First-principles data

| Crystal | Symmetry | Theory | Result |
|---|---|---|---|
| Hg₃Zn₂SeTe₄ | R3m | PET-OMAD-S+D3(BJ) (machine-learned potential) | unit cell volume (hexagonal axes) 888.7 Å³; number of atoms in the cell 30 |
| rock-salt ZnO | Fm-3m | revTPSS | unit cell volume (8 atoms) 78.17 Å³ |
| CsLuSe₂ | P3̄m1 | GGA-PBEsol | conventional cell volume (Z = 1) 121.8 Å³; volume per atom 30.44 Å³ |
| Co4Ni5Pt | Amm2 | CHGNet 0.3.0 (machine-learned potential) | unit cell volume (Z = 2) 227.0 Å³ |
| HfAt2O7 | Cmcm | r²SCAN | volume of the conventional unit cell (40 atoms) 634.0 Å³ |
| BaPtSb | P6̄m2 | PET-MAD-S 1.6 (machine-learned potential) | unit-cell volume 89.28 Å³; number of atoms in the cell 3; volume per atom 29.76 Å³ |
| Pb₂Th₅O₁₁F₂ | Imm2 | r²SCAN | unit cell volume (40 atoms) 650.0 Å³; volume per atom 16.25 Å³ |
| Ga₃Ge | C2/m | GGA-PBEsol | volume of the conventional unit cell (Z = 4) 291.6 Å³ |
| AgSn₂Sb | P4/mmm | LDA | volume of the unit cell (4 atoms) 100.2 Å³ |
| HfZrSSe3 | P3m1 | PBE+D3(BJ) | cell volume V 141.7 Å³; number of formula units Z 1 |
| lanarkite-type Pb₂MoO₅ | - | LAK | unit cell volume (Z = 4) 571.5 Å³ |
| TlScF₆ | R3̄ | r2SCAN+rVV10 | volume of the unit cell (hexagonal axes) 342.6 Å³; number of atoms in the cell 24 |
| alpha-Ga2O3 | R-3c | MACE-MPA-0+D3(BJ) (machine-learned potential) | cell volume (hexagonal axes) 293.6 Å³; number of atoms in the cell 30; volume per atom 9.786 Å³ |
| Ta₄V₁₃W₂CrB₁₆ | I4/m | r²SCAN | unit cell volume 740.9 Å³; number of atoms in the cell 72 |
| Sc₂ZnIn | P4/mmm | r²SCAN | cell volume V (4 atoms) 81.30 Å³; volume per atom 20.33 Å³ |
| Al₇₂PO₇₂N₂₃ | P3m1 | r²SCAN | cell volume V 1537 Å³; number of atoms in the cell 168 |